Task: estimate the PBEsol result for HfN (P6₃/mmc, hexagonal).
Answer: magnetic moment 0.00 μB/formula unit